Simulation summary

Crystal; Space group; Functional; Plasma energy [eV]; Fermi-surface rms average of vF [×10⁵ m/s]; Bulk resistivity × electron mean free path [×10⁻¹⁶ Ω m²]; min. plasma freq. [eV]; Maximum plasma frequency [eV]; Product of resistivity and electron mean free path along the most favourable axis [×10⁻¹⁶ Ω m²]
BaPt₅Si₂; Immm; r²SCAN; 3.91; 5.32; 18.6; 2.86; 4.89; 12.6
Co₂Eu₃In₁₅; P4/mbm; r²SCAN; 2.27; 3.43; 35.8; 1.79; 3.01; 21.6